First-principles data

With r2SCAN+rVV10, we obtain for GeSb2Se7 [P-1, #2] a crystal density of 5.34 g/cm3, an energy relative to competing phases of 64 meV per atom and a cohesive energy E_c of 3.03 eV/atom.